Simulation summary

When Sc$_5$Ge$_3$ in P6$_3$/mcm is calculated with r2SCAN, the Ge-site V$_{zz}$ is 8.13 ×10²¹ V/m², the Ge-site field-gradient asymmetry parameter is 0.05, the magnitude of C$_Q$(Ge) is 38.5 MHz and the position of the highest-frequency peak in the germanium NQR spectrum is 6.42 MHz.
When Cs$_3$Pu$_2$Cl$_9$ in R$\bar{3}$c is calculated with r2SCAN+U, the Cs-site V$_{zz}$ is -2.99 ×10²¹ V/m², the Cs-site field-gradient asymmetry parameter is 0.09, the magnitude of C$_Q$(Cs) is 0.248 MHz and the position of the highest-frequency peak in the cesium NQR spectrum is 0.053 MHz.
When Y$_5$Ta$_2$O$_{12}$ in C2/m is calculated with r2SCAN, the Ta-site V$_{zz}$ is -19.2 ×10²¹ V/m², the Ta-site field-gradient asymmetry parameter is 0.18, the magnitude of C$_Q$(Ta) is 1472 MHz and the position of the highest-frequency peak in the tantalum NQR spectrum is 314 MHz.
We ran r2SCAN+rVV10 on BaSrMgAsP in Cmc2$_1$ and found that its As-site V$_{zz}$ is -5.22 ×10²¹ V/m², its As-site field-gradient asymmetry parameter is 0.20, its magnitude of C$_Q$(As) is 39.2 MHz, its position of the highest-frequency peak in the arsenic NQR spectrum is 19.7 MHz, its P-site V$_{zz}$ is 2.79 ×10²¹ V/m² and its P-site field-gradient asymmetry parameter is 0.66.